Q: What does spin-polarised G0W0 from r²SCAN (with PBEsol+U's spin-orbit coupling added) give for inverse trirutile Cr2WO6 (start: r²SCAN)?
A: The r2SCAN+G0W0 band gap with SOC is 1.99 eV, the energy separation between spin-up and spin-down conduction band minima from single-shot GW on r2SCAN with SOC is 0.00 eV and the energy of the lowest unoccupied d level above the conduction band minimum (G0W0 on r2SCAN, with SOC) is 0.00 eV.

Q: What does spin-polarised G0W0 from r²SCAN (with r²SCAN+U's spin-orbit coupling added) give for hexagonal FeInO3 in No. 194 (start: r²SCAN)?
A: The r2SCAN+G0W0 band gap with SOC is 2.38 eV, the energy separation between spin-up and spin-down conduction band minima from single-shot GW on r2SCAN with SOC is 0.00 eV and the energy of the lowest unoccupied d level above the conduction band minimum (G0W0 on r2SCAN, with SOC) is 0.00 eV.